Calculations on the (10-11) Cu8MgSc3 surface (space group P3m1) with r²SCAN yield a surface energy γ of 1.58 J/m².